DFT results

## monoclinic MgV₂S₆ (C2/m), (001) plane strained biaxially by +1.5%
PBEsol results
energy relative to the unstrained structure: 1.830 meV per atom
average in-plane stress (σ_xx + σ_yy)/2 (tensile > 0): 0.868 GPa

## triclinic ZnGaAlTeSe₃ (P1), mobile electrons
r2SCAN + spin-orbit coupling results
Seebeck coefficient at 600 K and a carrier concentration of 1e+18 cm⁻³: -544 μV/K
Seebeck coefficient at 600 K and a carrier concentration of 1e+19 cm⁻³: -350 μV/K
Seebeck coefficient at 600 K and a carrier concentration of 1e+20 cm⁻³: -180 μV/K
Seebeck coefficient at 600 K and a carrier concentration of 1e+21 cm⁻³: -78 μV/K

## orthorhombic PdSi(011) on tetragonal ZnF₂(101)
r2SCAN+rVV10 with HSE06 band edges results
remark: this method failed a lab check: a barrier's change between two metals on one substrate
electron injection barrier: 0.715 eV
hole injection barrier: 5.44 eV

## Sc5GeSe5 (C2/m)
r2SCAN results
modulus of rigidity (G): 50 GPa
Young's modulus: 122 GPa

## LaMg2Ag (Cmcm)
r2SCAN results
real part of the dielectric constant at a wavelength of 633 nm: -13
imaginary part of the relative permittivity at 633 nm: 21

## tetragonal Ag₂MgSiTe₄ (I4̄2m), Vac_Te, growth conditions giving the lowest defect formation energy
r2SCAN+rVV10 with HSE06 band edges results
remark: further charges may be stable
E_f(q = +2, E_F = E_VBM): 1.79 eV
E_f(q = +1, E_F = E_VBM): 1.97 eV
E_f(q = 0, E_F = E_VBM): 2.40 eV

## orthorhombic RhAl₆ (Cmcm)
r2SCAN results
colour parameter L*: 87
CIELAB red-green coordinate a*: 0.00
CIELAB yellow-blue coordinate b*: 0.00
CIE 1976 a,b chroma: 0.00

## cubic ordered RbHg₀.₅Cd₀.₅F₃ (Fm3̄m)
r2SCAN results
m*_DOS (electrons): 0.45 m_0
effective density of states in the conduction band at 300 K: 7.5e+18 per cm³
splitting between the lowest and second-lowest conduction bands: 4.85 eV
hole effective mass m_p*: 1.0 m_0
m*_DOS,h: 6.7 m_0
300 K effective density of valence-band states N_V: 4.3e+20 per cm³

## tetragonal ordered SrMg₀.₅Zn₁.₅Ag₂ (P4̄m2)
r2SCAN results
absorptive part of the interband relative permittivity at 0.5 eV: 89
absorptive part of the interband relative permittivity at 0.75 eV: 50
absorptive part of the interband relative permittivity at 1 eV: 40
absorptive part of the interband relative permittivity at 1.25 eV: 30
absorptive part of the interband relative permittivity at 1.5 eV: 16
absorptive part of the interband relative permittivity at 2 eV: 8.3

## C20H8CoN6S8 (P-1)
r2SCAN+rVV10 results
E_above_hull: 363 meV per atom
cohesive energy E_c: 5.16 eV/atom
density: 1.86 g cm⁻³

## tetragonal CuMgO₂ (I4₁/amd)
r2SCAN results
T_N: 186 K
mean-field estimate of the ordering temperature: 353 K
Weiss temperature θ_W: -176 K
magnon bandwidth: 332 meV
maximum magnon velocity: 120 km/s

## 4H-SiC (P6₃mc), Vac_C–As_Si center
r2SCAN results
remark: at or just beyond a band edge in HSE06
(−2/−1) charge transition level above the VBM: 2.50 eV

## (110)-oriented orthorhombic KNaGeO₃ surface (Pna2₁), outermost layer Na, subsurface KO
r2SCAN results
outward shift δz of outer Na atoms with respect to mid-slab: -0.23 Å

## orthorhombic Sr₂HfTe₄ (Pbam)
r2SCAN+rVV10 results
n(Hf 5d) per atom summed over filled states: 2.6
n(Te 5s) per atom summed over filled states: 1.8
band center ε_5s − E_VBM of occupied Te states: -10.64 eV
n(Te 5p) per atom summed over filled states: 5.0
band center ε_5p − E_VBM of occupied Te states: -2.22 eV

## ZrNi2Si2 (I4/mmm), at 2.5 GPa
PBEsol results
remark: without LO-TO splitting
ω_max(Γ): 513 cm⁻¹

## CaPdZnAl (R3m)
r2SCAN results
colour parameter L*: 82
CIELAB red-green coordinate a*: 6
CIELAB yellow-blue coordinate b*: 11
CIE 1976 a,b chroma: 13

## tetragonal LaRh₂SbAs (P4/nmm)
PET-OMat-S (machine-learned potential) results
remark: without LO-TO splitting
ω_max(Γ): 252 cm⁻¹

## monoclinic Sc₄Pd₅Pt (C2/m)
r2SCAN results
C11: 182 GPa
C12: 125 GPa
C13: 112 GPa
C22: 179 GPa
C23: 89.0 GPa
C33: 202 GPa

## melt-quenched amorphous SbTe (atomic ratio Sb:Te = 17:83)
r2SCAN+rVV10 results
remark: a learned potential made the glass; this method failed its lab check; its conductivities tend to be low
thermal conductivity (Allen-Feldman, 300 K): 0.153 W/m-K
thermal diffusivity α at 300 K: 0.136 mm²/s

## trigonal HfMo₃W₂N₆ (P3m1)
MACE-MPA-0 (machine-learned potential) results
remark: without LO-TO splitting
ω_max(Γ): 595 cm⁻¹

## (100)-oriented tetragonal Au₄Cu surface (I4/m), 9.6-Å-thick slab
vdW-DF-cx results
remark: doubtful: it includes the strain energy of another functional's geometry
surface energy: 1.76 J m⁻²
observed: Cu0.2Au0.8 (alloy): mean surface energy = 1.14 J/m² (1123 K)

## trigonal RbNaPuF₆ (P3̄1c)
HSE06 results
calculated band gap: 3.97 eV

## triclinic C₁₂H₁₇N₃O₃ (P1̄)
r2SCAN+rVV10 results
electron effective mass m*: 5.30 m_0

## monoclinic Pd₇In₃ (C2/m)
r2SCAN results
incompressibility: 153 GPa